First-principles data

Calculations on monoclinic IrNi₂ [No. 8] with r²SCAN yield a states at the Fermi level per eV per atom of its element (Ni 3d) of 1.25 and a states at the Fermi level per eV per atom of its element (Ir 5d) of 0.74. With r²SCAN, we obtain for tetragonal InCa [No. 139] an electron phonon coupling lambda of 0.33, a three lowest branches share of lambda of 24 %, a superconducting temperature of 0.00 K, a superconducting temperature anisotropic of 0.00 K, a Sommerfeld coefficient with phonon enhancement of 2.5 mJ/(K² mol of formula units) and a states of both spins at Fermi level of 0.40 per eV per atom. Calculations on tetragonal NiAs₂O₄ [No. 135] with r2SCAN+U yield a shear modulus of 31 GPa and a Young's modulus of 81 GPa. Calculations on monoclinic AlGa₄In₃As₈ [No. 6] (+2% biaxial strain in the (010) plane) with LDA yield an energy relative to the unstrained cell of 8.139 meV/atom and a mean in-plane stress, positive in tension of 2.644 GPa.